{"formula": "Ge4SeS3", "sg": "P-1", "xc": "r2SCAN+D4", "volume [Å³/atom]": 22.0}
{"formula": "Rb2PbCl4", "sg": "Pbam", "xc": "r2SCAN+rVV10", "volume [Å³/atom]": 33.2}
{"formula": "Cu₂SnS₂Te", "sg": "Imm2, #44", "xc": "PBEsol+D3(BJ)-ATM", "volume [Å³/atom]": 21.3}
{"formula": "In2Al2P3As", "sg": "R3m", "case": "+3% biaxial strain in the (0001) plane", "xc": "optB86b-vdW", "volume [Å³/atom]": 24.9}